{"formula": "Ba2V3F10", "sg": "C2/m", "xc": "r2SCAN+U", "conventional cell volume (Z = 4) [Å³]": 849.0}
{"formula": "IrOsO4", "sg": "I41md", "xc": "DFT-PBEsol", "unit cell volume (24 atoms) [Å³]": 252.5}
{"formula": "RbMnAs", "sg": "No. 129", "xc": "r2SCAN+rVV10", "unit-cell volume (6 atoms) [Å³]": 156.7}
{"formula": "BaRhAu₂", "sg": "No. 166", "xc": "DFT (LDA)", "unit cell volume (hexagonal axes) [Å³]": 287.9, "number of formula units Z": 3}